Simulation summary

Q: What does DFT (r2SCAN) give for Ge₇STe₆ (R3̄m, No. 166) (on the lattice of Sn7STe6)?
A: The calculated E_gap is 0.8 eV.

Q: What does vdW-DF-C09 give for iron aluminum indium silicide (Fe₃AlInSi₃) (P1̄, No. 2) (-1% biaxial strain in the (001) plane)?
A: The calculated E_gap is 0.1 eV.

Q: What does hybrid DFT (HSE06) give for tungsten aluminum oxide (WAlO₄) (Cmmm, No. 65)?
A: The calculated E_gap is 0.0 eV.

Task: estimate the DFT (r2SCAN) result for Zn₈Al intermetallic (I4/mmm, No. 139).
Answer: calculated E_gap 0.0 eV